GaInSr2S5 (Cmc21); DFT-r2SCAN; occupation n_5s per In atom: 0.9; mean energy of the filled indium 5s states measured from the valence band edge: -5.60 eV; occupation n_5p per In atom: 1.6; occupation n_4s per Ga atom: 1.0; mean energy of the filled gallium 4s states measured from the valence band edge: -7.19 eV; occupation n_4p per Ga atom: 1.7
Au8Pd6Mg (R-3); DFT-r2SCAN; occupation n_4d per Pd atom: 9.5; centroid of the occupied Pd 4d PDOS (E_F = 0): -2.04 eV; occupation n_5d per Au atom: 9.7; centroid of the occupied Au 5d PDOS (E_F = 0): -4.13 eV
ZrTi2H4 (Fd-3m); DFT-r2SCAN; occupation n_4d per Zr atom: 3.1; centroid of the occupied Zr 4d PDOS (E_F = 0): -1.54 eV; occupation n_3d per Ti atom: 3.0; centroid of the occupied Ti 3d PDOS (E_F = 0): -1.80 eV; occupation n_1s per H atom: 1.2; centroid of the occupied H 1s PDOS (E_F = 0): -5.92 eV
MoAg3Cl7 (Cm); r2SCAN+U+rVV10; occupation n_4d per Ag atom: 9.9; mean energy of the filled silver 4d states measured from the valence band edge: -1.99 eV; occupation n_4d per Mo atom: 4.4; occupation n_3p per Cl atom: 5.5; mean energy of the filled chlorine 3p states measured from the valence band edge: -2.85 eV
Bi2O6S (C2/c); DFT-r2SCAN; occupation n_6s per Bi atom: 1.8; mean energy of the filled bismuth 6s states measured from the valence band edge: -8.24 eV; occupation n_6p per Bi atom: 1.2; mean energy of the filled bismuth 6p states measured from the valence band edge: -3.82 eV; occupation n_3p per S atom: 1.2; mean energy of the filled sulfur 3p states measured from the valence band edge: -6.82 eV
Ba4AsPO (Cmcm); r2SCAN+rVV10; occupation n_5p per Ba atom: 5.9; mean energy of the filled barium 5p states measured from the valence band edge: -13.12 eV; occupation n_4s per As atom: 1.8; mean energy of the filled arsenic 4s states measured from the valence band edge: -8.80 eV; occupation n_4p per As atom: 4.9; mean energy of the filled arsenic 4p states measured from the valence band edge: -0.84 eV
double perovskite barium lutetium tantalate; DFT-r2SCAN; occupation n_5d per Ta atom: 2.4; mean energy of the filled tantalum 5d states measured from the valence band edge: -3.32 eV; occupation n_2p per O atom: 5.1; mean energy of the filled oxygen 2p states measured from the valence band edge: -1.85 eV
RbGd(SO4)2·H2O (P21/c); DFT-r2SCAN; occupation n_1s per H atom: 0.3; mean energy of the filled hydrogen 1s states measured from the valence band edge: -6.85 eV; occupation n_3p per S atom: 1.2; mean energy of the filled sulfur 3p states measured from the valence band edge: -5.94 eV; occupation n_2p per O atom: 4.9; mean energy of the filled oxygen 2p states measured from the valence band edge: -2.77 eV
La7PN5 (Cmcm); DFT-r2SCAN; occupation n_5d per La atom: 1.6; centroid of the occupied La 5d PDOS (E_F = 0): -2.52 eV; occupation n_4f per La atom: 0.2; centroid of the occupied La 4f PDOS (E_F = 0): -2.43 eV; occupation n_3p per P atom: 3.8; centroid of the occupied P 3p PDOS (E_F = 0): -2.72 eV
InRuO4 (P2/c); DFT-r2SCAN; occupation n_5s per In atom: 0.5; mean energy of the filled indium 5s states measured from the valence band edge: -5.85 eV; occupation n_5p per In atom: 0.6; mean energy of the filled indium 5p states measured from the valence band edge: -4.41 eV; occupation n_4d per Ru atom: 5.5; mean energy of the filled ruthenium 4d states measured from the valence band edge: -4.22 eV
Zn2KCs2F7 (I4/mmm); DFT-r2SCAN; occupation n_2p per F atom: 5.8; mean energy of the filled fluorine 2p states measured from the valence band edge: -2.23 eV
PtTbGe (Pnma); DFT-r2SCAN; occupation n_5d per Tb atom: 2.1; centroid of the occupied Tb 5d PDOS (E_F = 0): -2.89 eV; occupation n_5d per Pt atom: 8.9; centroid of the occupied Pt 5d PDOS (E_F = 0): -3.72 eV; occupation n_4s per Ge atom: 1.4; centroid of the occupied Ge 4s PDOS (E_F = 0): -9.10 eV
BaAu3In4 (P4/mmm); DFT-r2SCAN; occupation n_5p per Ba atom: 6.0; centroid of the occupied Ba 5p PDOS (E_F = 0): -13.75 eV; occupation n_5d per Au atom: 9.6; centroid of the occupied Au 5d PDOS (E_F = 0): -4.86 eV; occupation n_5s per In atom: 1.3; centroid of the occupied In 5s PDOS (E_F = 0): -5.36 eV
PuBaCsCl6 (P-31c); r2SCAN+U; occupation n_5p per Cs atom: 6.0; mean energy of the filled cesium 5p states measured from the valence band edge: -7.49 eV; occupation n_5p per Ba atom: 6.0; mean energy of the filled barium 5p states measured from the valence band edge: -12.11 eV; occupation n_6d per Pu atom: 1.8; occupation n_5f per Pu atom: 5.2
CoSc2Si (Amm2); DFT-r2SCAN; occupation n_3d per Sc atom: 1.9; centroid of the occupied Sc 3d PDOS (E_F = 0): -1.72 eV; occupation n_3d per Co atom: 7.9; centroid of the occupied Co 3d PDOS (E_F = 0): -1.90 eV; occupation n_3p per Si atom: 3.3; centroid of the occupied Si 3p PDOS (E_F = 0): -2.84 eV
MnPd7Sb2 (I4/mmm); DFT-r2SCAN; occupation n_5p per Sb atom: 3.2; centroid of the occupied Sb 5p PDOS (E_F = 0): -4.24 eV
C6PF15 (R-3); r2SCAN+rVV10; occupation n_2p per C atom: 1.6; mean energy of the filled carbon 2p states measured from the valence band edge: -7.46 eV; occupation n_3p per P atom: 2.9; mean energy of the filled phosphorus 3p states measured from the valence band edge: -2.15 eV; occupation n_2p per F atom: 5.2; mean energy of the filled fluorine 2p states measured from the valence band edge: -5.19 eV
BiYTl2Se4 (P2/m); r2SCAN+rVV10; occupation n_6s per Tl atom: 1.9; mean energy of the filled thallium 6s states measured from the valence band edge: -4.86 eV; occupation n_6p per Tl atom: 1.0; occupation n_4d per Y atom: 1.7; occupation n_6s per Bi atom: 2.0; mean energy of the filled bismuth 6s states measured from the valence band edge: -10.60 eV
ZnRh2Sc (P4/mmm); DFT-r2SCAN; occupation n_3d per Sc atom: 1.8; centroid of the occupied Sc 3d PDOS (E_F = 0): -2.34 eV; occupation n_4d per Rh atom: 8.6; centroid of the occupied Rh 4d PDOS (E_F = 0): -2.27 eV; occupation n_3d per Zn atom: 10; centroid of the occupied Zn 3d PDOS (E_F = 0): -6.88 eV
telluropalladinite (Pd9Te4); DFT-r2SCAN; occupation n_4d per Pd atom: 9.3; centroid of the occupied Pd 4d PDOS (E_F = 0): -2.92 eV; occupation n_5s per Te atom: 1.7; centroid of the occupied Te 5s PDOS (E_F = 0): -12.49 eV; occupation n_5p per Te atom: 4.0; centroid of the occupied Te 5p PDOS (E_F = 0): -4.81 eV
Cs6SI2Br2 (C2/m); r2SCAN+rVV10; occupation n_5p per Cs atom: 6.0; mean energy of the filled cesium 5p states measured from the valence band edge: -8.48 eV; occupation n_3p per S atom: 5.5; mean energy of the filled sulfur 3p states measured from the valence band edge: -0.03 eV; occupation n_5p per I atom: 5.8; mean energy of the filled iodine 5p states measured from the valence band edge: -2.07 eV
Au3CuY2Si4 (P-4m2); DFT-r2SCAN; occupation n_4d per Y atom: 2.2; centroid of the occupied Y 4d PDOS (E_F = 0): -3.01 eV; occupation n_3d per Cu atom: 9.7; centroid of the occupied Cu 3d PDOS (E_F = 0): -3.54 eV; occupation n_5d per Au atom: 9.5; centroid of the occupied Au 5d PDOS (E_F = 0): -6.27 eV
Nb6VSn (Cmmm); DFT-r2SCAN; occupation n_4d per Nb atom: 4.3; centroid of the occupied Nb 4d PDOS (E_F = 0): -1.80 eV; occupation n_3d per V atom: 3.9; centroid of the occupied V 3d PDOS (E_F = 0): -1.05 eV; occupation n_5s per Sn atom: 1.2; centroid of the occupied Sn 5s PDOS (E_F = 0): -8.45 eV
SrScCmO4 (Cmc21); DFT-r2SCAN; occupation n_2p per O atom: 5.0; mean energy of the filled oxygen 2p states measured from the valence band edge: -1.78 eV